LiCrGe2O6 in C2/c
functional: r2SCAN+U
electron effective mass along a direction 5° from [100]: 1.4 m0
electron effective mass along [010]: 2.0 m0
effective mass of electrons at an angle of 5° to the normal of the ab plane: 5.8 m0

Ra(OH)2·H2O in P21/m
functional: r2SCAN
effective mass of electrons at an angle of 17° to the normal of the (100) plane: 0.44 m0
effective electron mass m*<sub>e</sub> (⊥ to that direction): 0.42 m0

C11H12N2O2 in P21
functional: r2SCAN+rVV10
electron effective mass along a direction 2° from [100]: 2.2 m0
electron effective mass along [010]: 6.9 m0
effective mass of electrons at an angle of 2° to the normal of the ab plane: 15 m0

Ca3CdS4 in P4/mmm
functional: r2SCAN
electron effective mass in the ab plane: 0.37 m0
m<sub>e</sub>* along c: 0.34 m0

Mn2P3O10 in P-1
functional: r2SCAN+U
effective electron mass at 20° to the [11−1] direction: 3.7 m0
effective electron mass at 9° to the [111] direction: 13 m0
effective electron mass at 9° to the [1−10] direction: 20 m0

magnesium aluminum titanium sulfide (Mg<sub>2</sub>Al<sub>3</sub>TiS<sub>8</sub>) in R-3m
functional: r2SCAN
electron effective mass in the ab plane: 2.7 m0
m<sub>e</sub>* along c: 0.88 m0

europium indium iodide (EuInI<sub>3</sub>) in Cmcm
functional: r2SCAN+rVV10
effective mass of electrons along the crystallographic a axis: 0.32 m0
electron effective mass along [010]: 0.66 m0
m<sub>e</sub>* along c: 0.85 m0

K<sub>3</sub>LuSi<sub>3</sub>O<sub>9</sub> in Pmn2<sub>1</sub>
functional: r2SCAN
effective mass of electrons along the crystallographic a axis: 0.61 m0
m<sub>e</sub>* along c: 0.62 m0
electron effective mass along [010]: 0.64 m0

Cu<sub>3</sub>(TeO<sub>3</sub>)<sub>2</sub>F<sub>2</sub> in C2/m
functional: r2SCAN+rVV10
effective electron mass at 22° to the [101] direction: 45 m0
effective electron mass m*<sub>e</sub> (⊥ to that direction): 13 m0

C11H8Cl2N2OS in P-1
functional: r2SCAN+rVV10
effective mass of electrons at an angle of 10° to the normal of the (100) plane: 4.0 m0
effective electron mass at 14° to the [011] direction: 14 m0
effective electron mass at 15° to the [01−1] direction: 20 m0

C5H6ClN3O in P21/c
functional: r2SCAN+rVV10
effective mass of electrons along the crystallographic a axis: 2.6 m0
electron effective mass perpendicular to the ab plane: 27 m0

LiNiOF<sub>2</sub> in P2<sub>1</sub>/c
functional: r2SCAN+U
electron effective mass along [010]: 3.9 m0
electron effective mass along a direction 3° from [100]: 4.2 m0
effective mass of electrons at an angle of 3° to the normal of the ab plane: 24 m0

copper tantalum oxide (CuTaO<sub>3</sub>) in C2/m
functional: r2SCAN
electron effective mass along [010]: 2.0 m0
effective electron mass at 3° to the [10−1] direction: 5.1 m0
effective electron mass at 23° to the [101] direction: 28 m0

K<sub>2</sub>(H<sub>6</sub>TeO<sub>6</sub>)(NO<sub>3</sub>)<sub>2</sub>·2H<sub>2</sub>O in P2<sub>1</sub>/c
functional: r2SCAN
electron effective mass along [010]: 1.2 m0
electron effective mass along [10−1]: 2.0 m0
effective mass of electrons at an angle of 26° to the normal of the (100) plane: 6.9 m0

lithium niobium iodide (Li<sub>2</sub>NbI<sub>6</sub>) in R-3
functional: r2SCAN+rVV10
electron effective mass in the ab plane: 1.6 m0
m<sub>e</sub>* along c: 1.3 m0

cesium thulium telluride (Cs<sub>3</sub>Tm<sub>11</sub>Te<sub>18</sub>) in C2/m
functional: r2SCAN+rVV10
electron effective mass along [010]: 0.19 m0
effective mass of electrons along the crystallographic a axis: 1.0 m0
electron effective mass perpendicular to the ab plane: 8.3 m0

sodium manganese vanadium selenide (NaMnVSe<sub>3</sub>) in P2<sub>1</sub>/m
functional: r2SCAN
electron mass 5° off the c-axis: 2.4 m0
electron effective mass along [010]: 3.1 m0
effective mass of electrons at an angle of 5° to the normal of the (100) plane: 6.4 m0

lead actinium uranium sulfide (Pb<sub>2</sub>AcUS<sub>6</sub>) in R3
functional: r2SCAN+rVV10
electron effective mass in the ab plane: 15 m0
m<sub>e</sub>* along c: 16 m0

gallium selenide (GaSe<sub>2</sub>) in P-1
functional: r2SCAN+rVV10
effective mass of electrons at an angle of 4° to the normal of the (100) plane: 0.26 m0
effective electron mass at 15° to the [01−1] direction: 0.78 m0
effective electron mass at 8° to the [011] direction: 1.1 m0

RbLiPr2S4 in Cmcm
functional: r2SCAN+rVV10
effective mass of electrons along the crystallographic a axis: 0.30 m0
electron effective mass along [010]: 0.77 m0
m<sub>e</sub>* along c: 1.9 m0

Na<sub>2</sub>GeAs<sub>2</sub> in Ibam
functional: r2SCAN+rVV10
electron effective mass along [010]: 0.46 m0
effective mass of electrons along the crystallographic a axis: 0.48 m0
m<sub>e</sub>* along c: 1.8 m0

cesium cadmium uranium sulfide (Cs<sub>2</sub>CdU<sub>3</sub>S<sub>8</sub>) in R3m
functional: r2SCAN+rVV10
electron effective mass in the ab plane: 1.8 m0

Sr<sub>2</sub>Zn<sub>3</sub>(PO<sub>4</sub>)<sub>2</sub>(TeO<sub>3</sub>)<sub>2</sub> in P2<sub>1</sub>/c
functional: r2SCAN
electron effective mass along [010]: 1.0 m0
m<sub>e</sub>* along c: 1.6 m0
effective mass of electrons along the crystallographic a axis: 2.8 m0

cesium bromide (CsBr<sub>4</sub>) in P2<sub>1</sub>/c
functional: r2SCAN+rVV10
electron effective mass along [010]: 11 m0
electron effective mass along a direction 13° from [100]: 28 m0

RbSbBrF<sub>3</sub> in P-1
functional: r2SCAN
electron effective mass along a direction 10° from [100]: 0.63 m0
m<sub>e</sub>* at 15° from the (010) plane normal: 1.0 m0
effective mass of electrons at an angle of 13° to the normal of the ab plane: 2.0 m0

Ag2In2Te3Se in C2
functional: r2SCAN+rVV10
electron effective mass along a direction 2° from [100]: 0.067 m0
effective mass of electrons at an angle of 2° to the normal of the ab plane: 0.077 m0
electron effective mass along [010]: 0.081 m0

Nb2Sb2S7 in Imm2
functional: r2SCAN+rVV10
electron effective mass along [010]: 0.46 m0
m<sub>e</sub>* along c: 0.76 m0
effective mass of electrons along the crystallographic a axis: 2.5 m0

thallium nickel chromium chloride (TlNiCrCl<sub>6</sub>) in P312
functional: r2SCAN+U+rVV10
electron effective mass in the ab plane: 7.4 m0

La(CO3)(OH) in P212121
functional: r2SCAN
electron effective mass along [010]: 8.3 m0
m<sub>e</sub>* along c: 11 m0
effective mass of electrons along the crystallographic a axis: 12 m0

Cs<sub>2</sub>PaBr<sub>2</sub>Cl<sub>4</sub> in C2/m
functional: r2SCAN+rVV10
effective mass of electrons along the crystallographic a axis: 5.0 m0
electron effective mass along [010]: 12 m0

sodium lead sulfide (Na<sub>4</sub>PbS<sub>4</sub>) in P-42<sub>1</sub>c
functional: r2SCAN
electron effective mass in the ab plane: 0.62 m0
m<sub>e</sub>* along c: 0.73 m0

TlLaSiSe<sub>4</sub> in P2<sub>1</sub>
functional: r2SCAN+rVV10
electron effective mass along [010]: 0.73 m0
effective electron mass at 6° to the [10−1] direction: 0.81 m0
effective electron mass at 10° to the [101] direction: 1.0 m0